Simulation summary

K2SeBr6 (Fm-3m); DFT-r2SCAN; density 3.64 g cm⁻³; formation energy with respect to competing phases 7 meV/atom; cohesive energy 2.36 eV/atom
chalcopyrite BeCN2; rev-vdW-DF2; density 3.31 g cm⁻³
VO2 (Imma); r2SCAN+U; density 4.17 g cm⁻³; formation energy with respect to competing phases 23 meV/atom; DOS(EF) 0.04 per eV per atom; vs expt.: VO2 (monoclinic, P21/c): density 4.65 g/cm³ (X-ray density)
CsBaVS4 (P2_1/m); DFT-PBE; density 3.27 g cm⁻³; cohesive energy 4.33 eV/atom
NaV2O5 (C2/m); r2SCAN+U; density 3.59 g cm⁻³; formation energy with respect to competing phases 36 meV/atom; vs expt.: NaV2O5 (α', Pmn21): density 3.42 g/cm³ (directly measured density)
Tl6Ni5O2(PO4)4 (P-1); r2SCAN+U; density 6.47 g cm⁻³; formation energy with respect to competing phases 59 meV/atom
WSb2O7 (Pc); DFT-r2SCAN; density 7.04 g cm⁻³; formation energy with respect to competing phases 39 meV/atom; cohesive energy 5.08 eV/atom
Li3Pt2Bi2 (P-4m2); DFT-r2SCAN; density 10.44 g cm⁻³; cohesive energy 3.48 eV/atom; DOS(EF) 0.37 per eV per atom